Calculated properties

compound	space group	theory	result
ScHf2Ga9	P4/mmm	DFT-r2SCAN	absolute value of the nuclear quadrupole coupling constant of hafnium 130 MHz; highest Hf NQR frequency 27.8 MHz
PbGdAgTe3	P21/m	r2SCAN+rVV10	absolute value of the nuclear quadrupole coupling constant of gadolinium 106 MHz; highest Gd NQR frequency 56.4 MHz
SrPd2Ge	Pmmn	DFT-r2SCAN	absolute value of the nuclear quadrupole coupling constant of palladium 184 MHz; highest Pd NQR frequency 55.2 MHz; principal EFG component Vzz at the Ge site 6.52 ×10²¹ V/m²; asymmetry parameter of the electric field gradient at Ge 0.30; absolute value of the nuclear quadrupole coupling constant of germanium 30.9 MHz; highest Ge NQR frequency 5.11 MHz
CaLa2PdO6	P21/c	DFT-r2SCAN	absolute value of the nuclear quadrupole coupling constant of lanthanum 62.9 MHz; highest La NQR frequency 13.4 MHz
double perovskite La2NiTiO6	-	r2SCAN+U	absolute value of the nuclear quadrupole coupling constant of nickel 0.551 MHz; highest Ni NQR frequency 0.282 MHz; principal EFG component Vzz at the Ti site -0.48 ×10²¹ V/m²; asymmetry parameter of the electric field gradient at Ti 0.82; absolute value of the nuclear quadrupole coupling constant of titanium 2.86 MHz; highest Ti NQR frequency 0.569 MHz
BaRu2Ge2B	P4/mmm	DFT-r2SCAN	absolute value of the nuclear quadrupole coupling constant of ruthenium 41.7 MHz; highest Ru NQR frequency 11.3 MHz; principal EFG component Vzz at the Ge site 0.99 ×10²¹ V/m²; asymmetry parameter of the electric field gradient at Ge 0.00; absolute value of the nuclear quadrupole coupling constant of germanium 4.67 MHz; highest Ge NQR frequency 0.778 MHz
EuCuSn2	Cmcm	DFT-r2SCAN	absolute value of the nuclear quadrupole coupling constant of copper 4.89 MHz; highest Cu NQR frequency 2.52 MHz
Nb6NiAl2	P-62m	DFT-r2SCAN	absolute value of the nuclear quadrupole coupling constant of aluminum 7.41 MHz; highest Al NQR frequency 2.22 MHz
hexagonal CsNiF3	P63/mmc	r2SCAN+U	absolute value of the nuclear quadrupole coupling constant of nickel 1.28 MHz; highest Ni NQR frequency 0.641 MHz; principal EFG component Vzz at the F site -6.22 ×10²¹ V/m²; asymmetry parameter of the electric field gradient at F 0.02
LaCu2Zn2	I4/mmm	DFT-r2SCAN	absolute value of the nuclear quadrupole coupling constant of copper 15.1 MHz; highest Cu NQR frequency 7.54 MHz; principal EFG component Vzz at the Zn site -2.00 ×10²¹ V/m²; asymmetry parameter of the electric field gradient at Zn 0.00; absolute value of the nuclear quadrupole coupling constant of zinc 5.90 MHz; highest Zn NQR frequency 1.77 MHz
Hf2IrCu	P4/mmm	DFT-r2SCAN	absolute value of the nuclear quadrupole coupling constant of copper 13.8 MHz; highest Cu NQR frequency 6.91 MHz
CuTa2O6 (copper(II) tantalate)	C2/m	r2SCAN+U	absolute value of the nuclear quadrupole coupling constant of tantalum 1389 MHz; highest Ta NQR frequency 273 MHz
TbBi2O4Cl	P4/mmm	DFT-r2SCAN	absolute value of the nuclear quadrupole coupling constant of oxygen 4.14 MHz; highest O NQR frequency 1.10 MHz; principal EFG component Vzz at the Cl site 0.45 ×10²¹ V/m²; asymmetry parameter of the electric field gradient at Cl 0.00; absolute value of the nuclear quadrupole coupling constant of chlorine 0.884 MHz; highest Cl NQR frequency 0.442 MHz
Gd2Hf2O7 (gadolinium hafnate)	C2/m	DFT-r2SCAN	absolute value of the nuclear quadrupole coupling constant of hafnium 641 MHz; highest Hf NQR frequency 129 MHz
C6H16Cl2CuN8O2S2	P21/c	r2SCAN+rVV10	absolute value of the nuclear quadrupole coupling constant of oxygen 7.90 MHz; highest O NQR frequency 2.15 MHz; principal EFG component Vzz at the S site 20.6 ×10²¹ V/m²; asymmetry parameter of the electric field gradient at S 0.27; absolute value of the nuclear quadrupole coupling constant of sulfur 34.6 MHz; highest S NQR frequency 17.5 MHz
ZnGaCrO4	Imma	r2SCAN+U	absolute value of the nuclear quadrupole coupling constant of gallium 7.69 MHz; highest Ga NQR frequency 3.86 MHz; principal EFG component Vzz at the Cr site -0.81 ×10²¹ V/m²; asymmetry parameter of the electric field gradient at Cr 0.64; absolute value of the nuclear quadrupole coupling constant of chromium 2.92 MHz; highest Cr NQR frequency 1.56 MHz
MgInAlO4	P4122	DFT-r2SCAN	absolute value of the nuclear quadrupole coupling constant of indium 59.6 MHz; highest In NQR frequency 9.42 MHz; principal EFG component Vzz at the Al site -0.45 ×10²¹ V/m²; asymmetry parameter of the electric field gradient at Al 0.48; absolute value of the nuclear quadrupole coupling constant of aluminum 1.58 MHz; highest Al NQR frequency 0.456 MHz
LiTh2Ir4Si3	P-4m2	DFT-r2SCAN	absolute value of the nuclear quadrupole coupling constant of thorium 1686 MHz; highest Th NQR frequency 506 MHz
Sr2Zn4InSi3	P-4m2	DFT-r2SCAN	absolute value of the nuclear quadrupole coupling constant of indium 319 MHz; highest In NQR frequency 53.2 MHz
ZrTaCu	P4/nmm	DFT-r2SCAN	absolute value of the nuclear quadrupole coupling constant of tantalum 1327 MHz; highest Ta NQR frequency 284 MHz; principal EFG component Vzz at the Cu site 0.42 ×10²¹ V/m²; asymmetry parameter of the electric field gradient at Cu 0.00; absolute value of the nuclear quadrupole coupling constant of copper 2.22 MHz; highest Cu NQR frequency 1.11 MHz
LaMgPd4Sb2	R-3m	DFT-r2SCAN	absolute value of the nuclear quadrupole coupling constant of magnesium 0.965 MHz; highest Mg NQR frequency 0.289 MHz; principal EFG component Vzz at the Sb site -2.86 ×10²¹ V/m²; asymmetry parameter of the electric field gradient at Sb 0.00; absolute value of the nuclear quadrupole coupling constant of antimony 37.5 MHz; highest Sb NQR frequency 11.3 MHz
K2Cr2HAsO10	P32	DFT-r2SCAN	absolute value of the nuclear quadrupole coupling constant of arsenic 81.4 MHz; highest As NQR frequency 40.8 MHz
TiVC	Pnma	DFT-r2SCAN	absolute value of the nuclear quadrupole coupling constant of vanadium 1.63 MHz; highest V NQR frequency 0.327 MHz; principal EFG component Vzz at the C site 0.55 ×10²¹ V/m²; asymmetry parameter of the electric field gradient at C 0.86
Na2CrSbTe4	P2/m	r2SCAN+rVV10	absolute value of the nuclear quadrupole coupling constant of antimony 34.7 MHz; highest Sb NQR frequency 10.3 MHz
LaSbTe	Pnma	r2SCAN+rVV10	absolute value of the nuclear quadrupole coupling constant of antimony 609 MHz; highest Sb NQR frequency 182 MHz; principal EFG component Vzz at the Te site -4.64 ×10²¹ V/m²
RbK2BiBr6	R3	r2SCAN+rVV10	absolute value of the nuclear quadrupole coupling constant of bismuth 9.08 MHz; highest Bi NQR frequency 1.51 MHz
Ra3MnTa2O9	P-3m1	r2SCAN+U	absolute value of the nuclear quadrupole coupling constant of tantalum 278 MHz; highest Ta NQR frequency 59.6 MHz
ScCo4Ge6	I-42m	DFT-r2SCAN	absolute value of the nuclear quadrupole coupling constant of cobalt 32.9 MHz; highest Co NQR frequency 7.04 MHz
BaAl2Se4	I4/m	r2SCAN+rVV10	absolute value of the nuclear quadrupole coupling constant of aluminum 1.42 MHz; highest Al NQR frequency 0.427 MHz; principal EFG component Vzz at the Se site -12.6 ×10²¹ V/m²; asymmetry parameter of the electric field gradient at Se 0.02
K3Cr(AsO4)2	P-3m1	r2SCAN+U	absolute value of the nuclear quadrupole coupling constant of arsenic 69.3 MHz; highest As NQR frequency 34.7 MHz
ordered Hf0.5Zr0.5PdCuAl	P-4m2	DFT-r2SCAN	absolute value of the nuclear quadrupole coupling constant of zirconium 2.00 MHz; highest Zr NQR frequency 0.601 MHz; principal EFG component Vzz at the Pd site 0.39 ×10²¹ V/m²; asymmetry parameter of the electric field gradient at Pd 0.83; absolute value of the nuclear quadrupole coupling constant of palladium 6.20 MHz; highest Pd NQR frequency 1.69 MHz
CaZn(SO4)2	C2/m	DFT-r2SCAN	absolute value of the nuclear quadrupole coupling constant of zinc 11.5 MHz; highest Zn NQR frequency 3.44 MHz; principal EFG component Vzz at the S site 0.70 ×10²¹ V/m²; asymmetry parameter of the electric field gradient at S 0.97; absolute value of the nuclear quadrupole coupling constant of sulfur 1.17 MHz; highest S NQR frequency 0.673 MHz